Calculated properties

At the DFT-r2SCAN level, AlRbF₄ (Pmmn) shows a hull distance of 0.0 meV atom⁻¹, a cohesive energy (E_coh) of 4.96 eV per atom and a calculated density of 3.82 g/cm3. At the DFT-r2SCAN level, the (110) facet of GaTb₃O₆ (Cmc2₁) (top layer O, then Tb) shows a surface energy of 1.1 J/m². At the r²SCAN+rVV10 level, a trigonal Hf₂N₂S (0001)/cubic Ge (111) stack shows a work of separation of 0.97 J/m², a smallest cross-interface atomic separation of 2.03 Å and an interface dipole (ID) of -0.46 eV. At the DFT-r2SCAN level, the 121Sb Mössbauer spectrum of Ag2TaSbO6 (Fm-3m) shows an isomeric shift of Sb referred to InSb of 9.53 mm/s and an e²qQ for Sb of 0.00 mm/s. At the DFT-r2SCAN level, Ag4CdGe2S7 (Cc) shows an average LO phonon energy of 26 meV. According to r²SCAN+U shifted to the HSE06 gap, CoMgBiO₅ (P2₁/c) has a refractive index n for 589 nm light polarised nearly normal to the b–c plane of 2.16, a n at 589 nm along the indicatrix axis 6° from the crystallographic c axis of 2.35 and a nb(589 nm) of 2.48. According to DFT-r2SCAN, In₄AuPtY₂ (Amm2) has a N(EF) with SOC of 0.25 per eV per atom. At the DFT-r2SCAN level, YbNaSe₂ (R-3m) shows a log-log slope of magnetic moment versus volume of -0.06 and a modulus of hydrostatic compression of 39.4 GPa. According to DFT-r2SCAN, GaPtBiO₆ (P-31c) has a number of electrons in occupied 4s states per Ga atom of 0.5, a normalized first moment of the occupied Ga 4s projected density of states about EF of -6.32 eV, a number of electrons in occupied 4p states per Ga atom of 0.7, a normalized first moment of the occupied Ga 4p projected density of states about EF of -4.66 eV, a number of electrons in occupied 2p states per O atom of 4.9 and a normalized first moment of the occupied O 2p projected density of states about EF of -3.48 eV. According to r²SCAN+rVV10, GeSbS (Pnna) (at T = 600 K) has a median group velocity vg of the heat carriers in the most thermally resistive direction of 1.0 km s⁻¹ and a median lifetime of heat-carrying phonons along the direction of lowest thermal conductivity of 51 ps. According to DFT-r2SCAN, Rh₂NdSi₂ (I4/mmm) has a density of states at the Fermi energy of 0.49 per eV per atom. At the DFT-r2SCAN level, Ir₄MgSr₂Sb₃ (P-4m2) shows a formation energy of -0.6 eV per atom. According to DFT-r2SCAN, AlAu₆La₂ (P-3m1) (+0.8% uniaxial strain parallel to [0001]) has a unit-cell edge length a of 6.338 Å, a lattice parameter c of 5.613 Å, a calculated density of 12.64 g/cm3, a nearest-neighbor distance averaged over all atoms of 2.739 Å, a smallest first-neighbour distance of gold of 2.613 Å and a longest Au bond length in the first coordination shell of 3.391 Å. According to N12, CdPbBr₂I₂ (C2/m) (remark: doubtful) has an average high-frequency dielectric constant of 4.752 and a mean long-wavelength refractive index of 2.180. According to SOGGA, HfSnK₂Se₄ (P2/m) has a volume of 27 Å^3/atom. At the DFT-r2SCAN level, Cr₄MnCoS₈ (F-43m) shows a total magnetic moment per atom of 1.0 Bohr magnetons per atom.